Computed values

r2SCAN+rVV10, from the optical spectrum run on In2N (space group P3m1, No. 156) finished: free-carrier plasma energy = 4.22 eV
r2SCAN, from the optical spectrum run on Zr3P2Te (space group P6_3/mmc, No. 194) finished: free-carrier plasma energy = 3.39 eV
r2SCAN, from the optical spectrum run on Pd5SbAs (space group P4/mmm) finished: free-carrier plasma energy = 4.74 eV
r2SCAN+rVV10, from the optical spectrum run on Mg2Cu (space group Pnma) finished: free-carrier plasma energy = 7.08 eV
r2SCAN+rVV10, from the optical spectrum run on stumpflite (PtSb) finished: free-carrier plasma energy = 6.54 eV
r2SCAN+rVV10, from the optical spectrum run on LiSrPo3 (space group P4/nmm, No. 129) finished: free-carrier plasma energy = 5.85 eV
r2SCAN, from the optical spectrum run on HfMoP (space group I4/mmm) finished: free-carrier plasma energy = 5.06 eV
r2SCAN, from the optical spectrum run on β-LiSn (space group I4_1/amd, No. 141) finished: free-carrier plasma energy = 4.84 eV
r2SCAN+rVV10, from the optical spectrum run on Zr4P3Te2 (space group R-3m, No. 166), wavelength: 633, thickness: 10 finished: free-carrier plasma energy = 3.57 eV
PBE, from the optical spectrum run on Li7TlSe2 (space group I4/mmm, No. 139), wavelength: 633, thickness: 10 finished: free-carrier plasma energy = 3.26 eV
r2SCAN, from the optical spectrum run on Nb2CSb (space group P6_3/mmc, No. 194), wavelength: 633, thickness: 10 finished: free-carrier plasma energy = 4.88 eV
r2SCAN, from the optical spectrum run on LuY3Te4 (space group Pm-3m, No. 221) finished: free-carrier plasma energy = 5.75 eV
r2SCAN+rVV10, from the optical spectrum run on Ga2TaN2 (space group P6_3/mmc, No. 194) finished: free-carrier plasma energy = 4.45 eV
r2SCAN, from the optical spectrum run on Ti2CdC MAX phase finished: free-carrier plasma energy = 4.18 eV
r2SCAN, from the optical spectrum run on SrMg2 (space group Fd-3m, No. 227) finished: free-carrier plasma energy = 4.45 eV
r2SCAN, from the optical spectrum run on β-MgAgSb finished: free-carrier plasma energy = 2.10 eV
PBEsol, from the optical spectrum run on Pb3Zn4S4 (space group P3m1, No. 156), wavelength: 555, thickness: 200 finished: free-carrier plasma energy = 3.45 eV
r2SCAN+rVV10, from the optical spectrum run on LuSi2 (space group P6/mmm, No. 191) finished: free-carrier plasma energy = 7.37 eV
r2SCAN, from the optical spectrum run on Sr2TaReO6 (space group Fm-3m, No. 225) finished: free-carrier plasma energy = 3.42 eV
r2SCAN+rVV10, from the optical spectrum run on LiCuTe2 (space group Pmm2, No. 25) finished: free-carrier plasma energy = 5.06 eV
r2SCAN, from the optical spectrum run on Li2CaTl (space group Fm-3m, No. 225) finished: free-carrier plasma energy = 4.16 eV
PBEsol, from the optical spectrum run on ordered NbSe0.5S1.5 (space group P-3m1, No. 164), wavelength: 633, thickness: 200 finished: free-carrier plasma energy = 3.82 eV
r2SCAN+rVV10, from the optical spectrum run on RbMg2Bi2 (space group I4/mmm, No. 139) finished: free-carrier plasma energy = 2.72 eV
r2SCAN+rVV10, from the optical spectrum run on HfZrBCl2 (space group P3m1, No. 156) finished: free-carrier plasma energy = 3.90 eV
r2SCAN, from the optical spectrum run on Li2HgGa (space group F-43m, No. 216) finished: free-carrier plasma energy = 7.07 eV
PBEsol, from the optical spectrum run on LiBiSb2 (space group P-3m1, No. 164), wavelength: 350, thickness: 10 finished: free-carrier plasma energy = 9.93 eV
r2SCAN+rVV10, from the optical spectrum run on TaCoSi (space group Pnma, No. 62) finished: free-carrier plasma energy = 1.53 eV
PBEsol, from the optical spectrum run on Pt3Ga2Al3Si (space group Imm2), wavelength: 532, thickness: 10 finished: free-carrier plasma energy = 6.76 eV
PBEsol, from the optical spectrum run on Ca2MgIn3 (space group P3m1, No. 156), wavelength: 300, thickness: 10 finished: free-carrier plasma energy = 3.57 eV
r2SCAN+rVV10, from the optical spectrum run on Hg4TaCl6 (space group P-31m, No. 162) finished: free-carrier plasma energy = 4.86 eV
r2SCAN, from the optical spectrum run on SrYS2 (space group R-3m, No. 166) finished: free-carrier plasma energy = 2.71 eV
PBEsol, from the optical spectrum run on WRePt (space group P-6m2), wavelength: 633, thickness: 10 finished: free-carrier plasma energy = 4.97 eV